Calculated properties

At the r2SCAN+rVV10 level, LuSCl (Pmmn) shows a total spin moment of 0.00 μB/formula unit.
According to PBEsol, Bi$_{2}$RuNaO$_{6}$ (P2$_{1}$/c) (remark: not the ground state) has a total spin moment of 2.66 μB/formula unit.
At the r²SCAN level, CuRbS$_{2}$ (Cmcm) shows a total spin moment of 0.00 μB/formula unit.
According to r²SCAN, Cu$_{8}$LaBa$_{3}$P$_{15}$ (C2/c) has a total spin moment of 0.00 μB/formula unit.
According to PBE, CrNbF6 (I4/mmm) has a total spin moment of 0.00 μB/formula unit.
According to r²SCAN, Ga$_{2}$Ag$_{13}$ (P-1) has a total spin moment of 0.00 μB/formula unit.
According to PBEsol, SnNi$_{2}$O$_{4}$ (Fd-3m) (remark: not the ground state) has a total spin moment of 4.00 μB/formula unit.
At the r²SCAN level, RbSc3In3(NO2)F20 (Pm) shows a total spin moment of 0.00 μB/formula unit.
At the r2SCAN+U level, Fe$_{3}$Mg$_{2}$O$_{8}$ (C2/m) shows a total spin moment of 2.00 μB/formula unit.
According to r²SCAN, Al$_{12}$Ag$_{13}$LaO$_{26}$ (P-1) has a total spin moment of 0.00 μB/formula unit.
At the r2SCAN+rVV10 level, Na5CaSnSb (R3m) shows a total spin moment of 0.00 μB/formula unit.
At the r²SCAN level, Ir$_{2}$Y$_{2}$Si (C2/c) shows a total spin moment of 0.00 μB/formula unit.
According to PBE, InNiPdMn (F-43m) (remark: another spin order may be lower) has a total spin moment of 4.20 μB/formula unit.
According to r²SCAN, BeFe2O4 (Fd-3m) has a total spin moment of 0.00 μB/formula unit.
According to r²SCAN, AlLi$_{2}$BS$_{4}$ (I-4) has a total spin moment of 0.00 μB/formula unit.
At the HSE06 level, Sc4SiN3 (P63/mmc) shows a total spin moment of 0.00 μB/formula unit.
At the LDA level, NiPtFe$_{2}$ (P2/m) (remark: another spin order may be lower) shows a total spin moment of 6.20 μB/formula unit.
According to PBEsol, AuV (P4/nmm) has a total spin moment of 0.39 μB/formula unit.
According to r2SCAN+rVV10, Lu$_{2}$O$_{2}$S (P-3m1) has a total spin moment of 0.00 μB/formula unit.
According to r²SCAN, Ca2AuSn (P4/mmm) has a total spin moment of 0.00 μB/formula unit.
At the r2SCANh level, K$_{2}$NaN$_{3}$O$_{9}$ (P3$_{1}$) shows a total spin moment of 0.00 μB/formula unit.
At the r²SCAN level, perovskite TiMnO$_{3}$ shows a total spin moment of 0.00 μB/formula unit.
At the r²SCAN level, Rh$_{4}$Mn$_{3}$Nb (P4/mmm) shows a total spin moment of 14.19 μB/formula unit.
According to r²SCAN, NiNb3S6 (P6322) has a total spin moment of 0.00 μB/formula unit.
According to r2SCAN+rVV10, Tl2AgI3 (R-3) has a total spin moment of 0.00 μB/formula unit.
At the PBEsol level, Cr$_{47}$SiC$_{48}$ (P-62m) shows a total spin moment of 0.00 μB/formula unit.
According to r²SCAN, Fe2Ni (Fd-3m) (remark: another spin order may be lower) has a total spin moment of 5.96 μB/formula unit.
According to r²SCAN, LaTh3N4 (Cmmm) has a total spin moment of 0.00 μB/formula unit.
At the r2SCAN+rVV10 level, Mn$_{3}$SiBi$_{2}$ (P-1) shows a total spin moment of 2.24 μB/formula unit.
At the r2SCAN+rVV10 level, Bi$_{14}$O$_{26}$Te$_{5}$Se$_{2}$ (Fmm2) shows a total spin moment of 0.00 μB/formula unit.
At the HSEsol level, SnAg$_{2}$Cs$_{3}$As$_{3}$ (P-62m) shows a total spin moment of 0.00 μB/formula unit.
At the r²SCAN level, trigonal In4SrBaP4 (P-3m1) shows a total spin moment of 0.00 μB/formula unit.